Calculated properties

Crystal, Symmetry, Functional, Result
LaIr2SnAs, P4/nmm, r²SCAN, mean Bader charge on lanthanum atoms 1.65 e; mean Bader charge on iridium atoms -1.00 e; mean Bader charge on tin atoms 0.47 e; mean Bader charge on arsenic atoms -0.13 e
tetragonal Zr2TiBi, #123, r²SCAN, mean Bader charge on zirconium atoms 0.53 e; mean Bader charge on titanium atoms 0.32 e; mean Bader charge on bismuth atoms -1.38 e
Ba4Au3S, Pm, r²SCAN, mean Bader charge on barium atoms 1.28 e; mean Bader charge on gold atoms -1.21 e; mean Bader charge on sulfur atoms -1.49 e
monoclinic C8H11N9O5, #11, r2SCAN+rVV10, mean Bader charge on carbon atoms 0.85 e; mean Bader charge on hydrogen atoms 0.26 e; mean Bader charge on oxygen atoms -0.78 e; mean Bader charge on nitrogen atoms -0.64 e
BaZr(PO4)2, P-3, r²SCAN, mean Bader charge on barium atoms 1.72 e; mean Bader charge on zirconium atoms 2.81 e; mean Bader charge on phosphorus atoms 3.89 e; mean Bader charge on oxygen atoms -1.54 e
Rb2BiAuCl6, P1, r2SCAN+rVV10, mean Bader charge on rubidium atoms 0.88 e; mean Bader charge on bismuth atoms 1.71 e; mean Bader charge on gold atoms 0.33 e; mean Bader charge on chlorine atoms -0.63 e
monoclinic C7H5ClN4O, #14, r2SCAN+rVV10, mean Bader charge on carbon atoms 0.21 e; mean Bader charge on hydrogen atoms 0.09 e; mean Bader charge on oxygen atoms -0.55 e; mean Bader charge on nitrogen atoms -0.33 e; mean Bader charge on chlorine atoms -0.06 e
Cs3Mg2Br7, I4/mmm, r2SCAN+rVV10, mean Bader charge on cesium atoms 0.85 e; mean Bader charge on magnesium atoms 1.72 e; mean Bader charge on bromine atoms -0.85 e
rhombohedral V12Co, #166, r²SCAN, mean Bader charge on vanadium atoms 0.13 e; mean Bader charge on cobalt atoms -1.51 e
Cs2LaNp3O12, C2/m, r2SCAN+U, mean Bader charge on cesium atoms 0.93 e; mean Bader charge on lanthanum atoms 2.25 e; mean Bader charge on neptunium atoms 2.90 e; mean Bader charge on oxygen atoms -1.07 e
Ca4LaAg5, P4/mmm, r²SCAN, mean Bader charge on calcium atoms 1.34 e; mean Bader charge on lanthanum atoms 1.27 e; mean Bader charge on silver atoms -1.32 e
SrYAuTe3, Pnma, r2SCAN+rVV10, mean Bader charge on strontium atoms 1.48 e; mean Bader charge on yttrium atoms 1.86 e; mean Bader charge on gold atoms -0.37 e; mean Bader charge on tellurium atoms -0.99 e
monoclinic ZnIn4Sn, #14, r²SCAN, mean Bader charge on zinc atoms -0.18 e; mean Bader charge on indium atoms 0.10 e; mean Bader charge on tin atoms -0.21 e
orthorhombic YCo2Si4, #62, r²SCAN, mean Bader charge on yttrium atoms 1.58 e; mean Bader charge on cobalt atoms -0.89 e; mean Bader charge on silicon atoms 0.05 e
orthorhombic CsRb2SrCl5, #71, r2SCAN+rVV10, mean Bader charge on cesium atoms 0.90 e; mean Bader charge on rubidium atoms 0.87 e; mean Bader charge on strontium atoms 1.59 e; mean Bader charge on chlorine atoms -0.84 e
triclinic ZnCrP2O7, #2, r2SCAN+U, mean Bader charge on zinc atoms 1.48 e; mean Bader charge on chromium atoms 1.55 e; mean Bader charge on phosphorus atoms 3.89 e; mean Bader charge on oxygen atoms -1.54 e
PmZnSbO, P4/nmm, r²SCAN, mean Bader charge on promethium atoms 2.06 e; mean Bader charge on zinc atoms 0.36 e; mean Bader charge on antimony atoms -1.01 e; mean Bader charge on oxygen atoms -1.40 e
orthorhombic Y6Ru5Ag, #71, r²SCAN, mean Bader charge on yttrium atoms 1.52 e; mean Bader charge on ruthenium atoms -1.60 e; mean Bader charge on silver atoms -1.11 e
NaCrSe2, R-3m, r²SCAN, mean Bader charge on sodium atoms 0.85 e; mean Bader charge on chromium atoms 1.29 e; mean Bader charge on selenium atoms -1.07 e
monoclinic GeAsP, #4, r2SCAN+rVV10, mean Bader charge on germanium atoms 0.54 e; mean Bader charge on arsenic atoms -0.12 e; mean Bader charge on phosphorus atoms -0.42 e
triclinic C6H8BaN6O8, #2, r2SCAN+rVV10, mean Bader charge on barium atoms 1.70 e; mean Bader charge on carbon atoms 1.97 e; mean Bader charge on oxygen atoms -1.27 e; mean Bader charge on nitrogen atoms -1.34 e; mean Bader charge on hydrogen atoms 0.58 e
cubic ScZrPtCu, #216, r²SCAN, mean Bader charge on scandium atoms 1.62 e; mean Bader charge on zirconium atoms 1.58 e; mean Bader charge on platinum atoms -2.29 e; mean Bader charge on copper atoms -0.91 e
orthorhombic La6Ga2Ge, #71, r²SCAN, mean Bader charge on lanthanum atoms 0.85 e; mean Bader charge on gallium atoms -1.52 e; mean Bader charge on germanium atoms -2.03 e
tetragonal Y4Rh3Au, #123, r²SCAN, mean Bader charge on yttrium atoms 1.64 e; mean Bader charge on rhodium atoms -1.66 e; mean Bader charge on gold atoms -1.59 e